- Hf3Co3Ge2Si (space group P-6): DFT (PBEsol) net magnetic moment 0.27 μB/formula unit
- Cr3RuAs4 (space group P2/m): DFT (PBE) (remark: another spin order may be lower) net magnetic moment 8.31 μB/formula unit
- Hf2AlSi2 (space group Immm): DFT (r2SCAN) net magnetic moment 0.00 μB/formula unit
- Zr2FeZn3 (space group R-3m): optB86b-vdW net magnetic moment 0.00 μB/formula unit
- FrTiI3 (space group C2/m): r2SCAN+U+rVV10 net magnetic moment 0.00 μB/formula unit
- NbCo6Ag5 (space group Cmmm): hybrid DFT (HSE06) (remark: another spin order may be lower) net magnetic moment 11.26 μB/formula unit
- FeCrCl4 (space group P21212): r2SCAN+U+rVV10 net magnetic moment 0.00 μB/formula unit
- Li2MnTi3O8 (space group R-3m): DFT (r2SCAN) net magnetic moment 0.00 μB/formula unit
- MnCoIrSi (space group F-43m): r2SCAN+rVV10 net magnetic moment 5.0 μB/formula unit
- Li2LaSbS4 (space group C2): DFT (r2SCAN) net magnetic moment 0.00 μB/formula unit
- InGaAl2N4 (space group I-4): hybrid DFT (HSE06) net magnetic moment 0.00 μB/formula unit
- Li2Cd2Zn (space group R-3m): DFT (r2SCAN) net magnetic moment 0.00 μB/formula unit
- Ru3Ge (space group Pm-3m): PW91 (remark: doubtful; another spin order may be lower) net magnetic moment 0.84 μB/formula unit
- MnV2CSn (space group P4/mmm): DFT (PBE) net magnetic moment 0.00 μB/formula unit
- La2AlRuO6 (space group R-3): rSCAN (remark: other calculations of this phase find no net moment) net magnetic moment 1.00 μB/formula unit
- EuAgCl4 (space group I41/a): r2SCAN+rVV10 net magnetic moment 6.0 μB/formula unit